Simulation summary

crystal & symmetry & system & theory & result \\
\hline
Al$_{3}$Se$_{2}$S & P3m1 & on the lattice of Ga3Se2S & r2SCAN+D3(BJ) & mean nearest-neighbour (NN) spacing 2.399 Å; mean bond length between the Al site and its 4 nearest neighbours 2.440 Å \\
Ba$_{4}$SbCl$_{5}$ & Immm & on the lattice of Ba4AsCl5 & r²SCAN & mean nearest-neighbour (NN) spacing 3.145 Å; mean bond length between the Sb site and its 6 nearest neighbours 3.353 Å \\
Au$_{3}$Sn$_{2}$Sb & - & thin (110)-oriented layer, about 13 Å thick (on the ordered crystal's own axes), with In for the outermost Sn & PBEsol & mean nearest-neighbour (NN) spacing 2.727 Å; thickness between the outermost atoms 11.07 Å; nearest-neighbour distance from a substitution site to the rest of the slab 2.681 Å \\
LaRu$_{2}$Al$_{2}$ & I4/mmm & on the lattice of LaRu2Ga2 & r²SCAN & mean nearest-neighbour (NN) spacing 2.599 Å; mean bond length between the Al site and its 5 nearest neighbours 2.503 Å \\
BaAu$_{5}$ & P6/mmm & (10$\bar{1}$0) slab, 8.0 Å film & r²SCAN & mean nearest-neighbour (NN) spacing 2.844 Å; distance between the top and bottom atomic planes of the slab 6.587 Å; minimum distance between any two atoms 2.658 Å \\
GeBiSbTe4 & - & sheet, +2.4% biaxial strain in its plane & HSE06 & mean nearest-neighbour (NN) spacing 2.945 Å; thickness between the outermost atoms 10.98 Å; smallest first-neighbour distance of bismuth 3.104 Å; longest Bi–X distance (X = first-shell neighbor) 3.192 Å \\
Fe$_{2}$PtAu & - & thin (110)-oriented layer, about 8 Å thick, with Li for the outermost Au & PBEsol & mean nearest-neighbour (NN) spacing 2.561 Å; thickness between the outermost atoms 6.123 Å; nearest-neighbour distance from a substitution site to the rest of the slab 2.719 Å \\
Hg$_{3}$SSe$_{2}$ & P3m1 & -2.4% uniaxial strain along [11-20], other dimensions held & r²SCAN & mean nearest-neighbour (NN) spacing 2.609 Å; smallest first-neighbour distance of mercury 2.548 Å; longest Hg–X distance (X = first-shell neighbor) 2.671 Å \\